First-principles data

formula & symmetry & system & method & result \\
\hline
Rb$_{2}$CdInBr$_{5}$ & Cmc2$_{1}$ & - & r²SCAN+rVV10 & calculated least direct gap 2.48 eV \\
TiCo4Cu & F-43m & on the lattice of TiCo4Pt & MACE-MPA-0 (machine-learned potential) & shear modulus (Hill average) 68.23 GPa; Young's modulus (Hill average) 179.9 GPa; elastic constant C11 235.9 GPa; elastic constant C12 129.3 GPa; elastic constant C44 80.48 GPa; Poisson's ratio (Hill average) 0.318 \\